Computed values

- CrAuTe$_4$ (P2/m, #10): r²SCAN+rVV10 isochoric heat capacity (50 K) 68.4 J/(mol K), isochoric heat capacity (100 K) 114.0 J/(mol K), isochoric heat capacity (200 K) 138.6 J/(mol K), isochoric heat capacity (298 K) 144.6 J/(mol K), isochoric heat capacity (600 K) 148.2 J/(mol K), isochoric heat capacity (1000 K) 149.4 J/(mol K)
- Ag$_3$CeBr$_8$ (R$\bar{3}$m, #166): r²SCAN+rVV10 energy above hull 22 meV/atom, cohesive energy 3.08 eV/atom, states at Fermi level 0.68 per eV per atom, unenhanced Sommerfeld coefficient 19.1 mJ/(mol K²), density 5.28 g/cm³
- Ir$_4$Rh$_3$Ni$_4$ (Immm, #71): r²SCAN energy above hull 35 meV/atom, cohesive energy 5.75 eV/atom, states at Fermi level 1.08 per eV per atom, unenhanced Sommerfeld coefficient 27.9 mJ/(mol K²), density 15.45 g/cm³, formation energy with spin-orbit coupling 0.004 eV/atom
- In$_6$PdGe$_2$ (P$\bar{6}$2m, #189): r²SCAN energy above hull 104 meV/atom, cohesive energy 2.98 eV/atom, states at Fermi level 0.42 per eV per atom, unenhanced Sommerfeld coefficient 8.91 mJ/(mol K²), density 7.66 g/cm³
- WC-type niobium nitride (NbN): PBEsol+DMFT electronic heat capacity coefficient γ 0.282 mJ/(mol K²); vs measured: NbN (phase not stated): Sommerfeld coefficient 2.6 mJ/(mol K²) (low-temperature specific heat)
- HfTaNi4Si4 (Cmmm), at 5 GPa: PBEsol+DMFT electronic heat capacity coefficient γ 10.81 mJ/(mol K²)
- Nb$_3$TaMg$_2$N$_6$ (C2/m, #12): r²SCAN energy above hull 106 meV/atom, cohesive energy 6.23 eV/atom, states at Fermi level 0.09 per eV per atom, unenhanced Sommerfeld coefficient 2.6 mJ/(mol K²), density 7.89 g/cm³, formation energy with spin-orbit coupling -1.280 eV/atom
- La2ZnPtO6 (P21/c): r²SCAN isochoric heat capacity (50 K) 40 J/(mol K), isochoric heat capacity (100 K) 98 J/(mol K), isochoric heat capacity (200 K) 170 J/(mol K), isochoric heat capacity (298 K) 204 J/(mol K), isochoric heat capacity (600 K) 236 J/(mol K), isochoric heat capacity (1000 K) 244 J/(mol K)